First-principles data

NOF in Pnma, orthorhombic by the Bethe-Salpeter equation for an X-ray absorption spectrum (on r²SCAN's bands) -> Bethe–Salpeter O 1s photoabsorption cross section at the lowest-energy peak 4.75 Mb